Computed values

Compound, Symmetry, Case, Theory, Remark, Result
Er2Mo2O7, P1, -, r2SCAN+U, -, formation energy -2.9 eV/atom
ScIrGa5, P4/mmm, -, DFT-r2SCAN, -, "electrons per atom (filled shells, Ga 4p) 2.1; band centre from the Fermi level (filled shells, Ga 4p) -4.09 eV"
In2BSb3, I-4m2, -, DFT (LDA), -, formation energy 0.3 eV/atom
B19 VPt, -, "+1.6% [010] uniaxial strain, lateral dimensions fixed", DFT-r2SCAN, -, lowest optical phonon at the zone centre (negative if imaginary) 65.16 cm⁻¹
Zr6BSi2, P-62m, -, DFT-PBEsol, -, lowest optical phonon at the zone centre (negative if imaginary) 140.0 cm⁻¹; resistivity from phonons at 300 K (in the basal plane) 122.7 μΩ cm; resistivity from phonons at 300 K (along c) 41.75 μΩ cm; electron-phonon coupling constant λ 0.707; electrons' mean free path at 300 K 2.640 nm
zirconium nickel carbide Zr3NiC, Cmcm, -, DFT-r2SCAN, -, reflectance (450 nm) 40 %; reflectance (550 nm) 51 %; reflectance (633 nm) 59 %; reflectance (650 nm) 59 %
manganese protactinium fluoride MnPaF6, R-3, -, r2SCAN+U, -, electron mass (in the ab plane) 9.1 m_e; electron mass (along c) 8.1 m_e
LaGeBO5 stillwellite, P31, "O monovacancy (V(O)), on the 3a site, fractional coordinates 0.01, 0.06, 0.11", r2SCAN with HSE06 band edges, further charges may be stable, transition level above valence band (+2/0) 4.12 eV; transition level below conduction band (+2/0) 1.97 eV
orthorhombic LaGaO3, Pnma, Si on the Ga site (Si(Ga)), r2SCAN with HSE06 band edges, further charges may be stable, transition level above valence band (+1/0) 5.41 eV; transition level below conduction band (+1/0) 0.01 eV
barium strontium titanium oxide BaSr3Ti4O12, P4/mmm, "(101) facet, a half-occupied layer of BaO termination above TiO2, from the bulk band edges", DFT-r2SCAN, -, surface electron affinity 2.7 eV
D024 HfPd3, -, holes, r2SCAN+SOC, "The undoped crystal's own electrons and holes change the coefficient by 10 μV/K or more up to 10²¹ per cm³ at 300 K, up to 10²¹ at 600 K and up to 10²¹ at 900 K, and the second set's often at heavier doping and lower temperature too. Those values hang on the overlap, and on giving electrons and holes the same relaxation time. HSE06 gives these bands no gap", Seebeck coefficient at 600 K (doping 1e+18 per cm³) 4 μV/K; Seebeck coefficient at 600 K (doping 1e+19 per cm³) 4 μV/K; Seebeck coefficient at 600 K (doping 1e+20 per cm³) 4 μV/K; Seebeck coefficient at 600 K (doping 1e+21 per cm³) 5 μV/K
intermetallic Sc3ZrRh, C2/m, -, DFT-r2SCAN, -, resistivity times mean free path along worst axis 33.1 ×10⁻¹⁶ Ω m²; spin polarisation of current 8 %
cesium plutonium fluoride Cs3PuF7, Cm, -, r2SCAN+U, -, energy above hull 14 meV/atom; density 4.95 g/cm³
TaMnNiRh, I-4m2, -0.75% uniaxial strain along [001], DFT-HSE06, doubtful: it relaxed to a cell whose proportions differ from the given one's by over 8%, volume 14 Å³/atom
FeCl2, -, "sheet, two layers, parallel, Cl over a deeper Cl", HSEsol, doubtful: this k-mesh is coarse for a metal, work function 5.5 eV
TaVIr6Al4, I4/mmm, -, DFT-PBEsol, -, lowest optical phonon at the zone centre (negative if imaginary) 88.72 cm⁻¹